DFT-PBEsol run on Cd3HgS2Se2 (space group Pmm2), under biaxial strain of +0.75% in the (100) plane finished: E_strain = 0.667 meV/atom, mean in-plane normal stress in the tension-positive convention = 0.620 GPa
DFT (LDA) run on ordered Ga0.5Al0.5N (space group P4/mmm), under uniaxial strain of -1% in the [001] direction finished: E_strain = 1.141 meV/atom, uniaxial tensile stress (negative in compression) = -3.855 GPa
DFT-PBEsol run on fluorite CdF2, under biaxial strain of +1.6% in the (001) plane finished: E_strain = 3.408 meV/atom, mean in-plane normal stress in the tension-positive convention = 3.104 GPa
rigid-ion Morse (force field) run on antifluorite Li2O, sheared by +1.5% between the [001] and [110] axes finished: E_strain = 0.390 meV/atom, shear stress component = 1.010 GPa
PET-OMat-S (machine-learned potential) run on TaN (space group P-62m), +1.5% shear strain between [11-20] and [1-100] finished: E_strain = 1.396 meV/atom, shear stress component = 2.437 GPa
GFN1-xTB (tight binding) run on zinc-blende GaAs (space group F-43m), +1.5% biaxial strain in the (001) plane finished: E_strain = 2.557 meV/atom, mean in-plane normal stress in the tension-positive convention = 1.151 GPa
PET-OMAD-S (machine-learned potential) run on Ga (space group Cmce), +1% uniaxial strain along [100], other dimensions held finished: E_strain = 0.488 meV/atom, uniaxial tensile stress (negative in compression) = 0.791 GPa
SevenNet-0 (machine-learned potential) run on IrO2 (iridium oxide) (space group P42/mnm), under biaxial strain of -1.2% in the (001) plane finished: E_strain = 2.213 meV/atom, mean in-plane normal stress in the tension-positive convention = -2.703 GPa
bond-order (force field) run on ZnTe (space group F-43m), +1% biaxial strain in the (111) plane, other dimensions held finished: E_strain = 2.197 meV/atom, mean in-plane normal stress in the tension-positive convention = 1.232 GPa
PET-OMAD-S (machine-learned potential) run on BeZnSe2 (space group R3m), +1% biaxial strain in the (0001) plane finished: E_strain = 1.755 meV/atom, mean in-plane normal stress in the tension-positive convention = 1.417 GPa
DFT-PBEsol run on AlSb (aluminum antimonide), +1.5% (001) biaxial strain, out-of-plane dimension fixed finished: E_strain = 4.588 meV/atom, mean in-plane normal stress in the tension-positive convention = 1.704 GPa
vdW-DF-C09 run on AuGa2 (space group Fm-3m), -1.5% biaxial strain in the (001) plane (remark: doubtful) finished: E_strain = 1.783 meV/atom
SevenNet-l3i5 (machine-learned potential) run on α-BeSO4, under biaxial strain of +1% in the (001) plane finished: E_strain = 0.350 meV/atom, mean in-plane normal stress in the tension-positive convention = 0.449 GPa
DFT-r2SCAN run on Ta3W2C5 (tantalum tungsten carbide) (space group R-3m), +3% (0001) biaxial strain, out-of-plane dimension fixed finished: E_strain = 46.77 meV/atom, mean in-plane normal stress in the tension-positive convention = 21.71 GPa
DFT-PBEsol run on B2AsSb (space group P-4m2), +3.6% (001) biaxial strain, out-of-plane dimension fixed finished: E_strain = 33.68 meV/atom, mean in-plane normal stress in the tension-positive convention = 8.875 GPa
Vashishta (force field) run on InP (indium phosphide), under biaxial strain of -0.5% in the (001) plane finished: E_strain = 0.378 meV/atom, mean in-plane normal stress in the tension-positive convention = -0.482 GPa